| Compound | Space group | System | Method | Remark | Result |
|---|---|---|---|---|---|
| barite-type strontium sulphate | - | lithium-for-strontium substitution | r²SCAN with HSE06 band edges | further charges may be stable | emission linewidth at 300 K for electron capture by the 0 charge state 0.86 eV |
| tetragonal SrAg₂F₈ | I422 | - | DFT (r2SCAN) | - | stiffness matrix element C11 37.4 GPa; stiffness matrix element C12 29.1 GPa; stiffness matrix element C13 24.9 GPa; stiffness matrix element C33 63.3 GPa; stiffness matrix element C44 13.0 GPa; stiffness matrix element C66 18.7 GPa |